First-principles data

When orthorhombic YMg2Rh in Cmcm is calculated with r2SCAN, the energy of formation is -0.48 eV per atom.
We ran r2SCAN+rVV10 on tetragonal TmCu2Ge2 in I4/mmm and found that its energy of formation is -0.54 eV per atom.
We ran vdW-DF3-opt2 on trigonal Pt4TeSe3 in P3m1 and found that its energy of formation is -0.26 eV per atom.
When Fr3NdSb2O6 in P-3m1 is calculated with r2SCAN, the energy of formation is -2.04 eV per atom.
When rhombohedral Mn3RuS6 in R-3 is calculated with r2SCAN, the energy of formation is -0.77 eV per atom.
When orthorhombic PbSnS2 in Pmc2_1 is calculated with rev-vdW-DF2, the energy of formation is -0.65 eV per atom.
When tetragonal Y5Co2Sn in I4/mcm is calculated with r2SCAN, the energy of formation is -0.31 eV per atom.
We ran r2SCAN on trigonal Sr3MgIr2O9 in P-3m1 and found that its energy of formation is -2.15 eV per atom.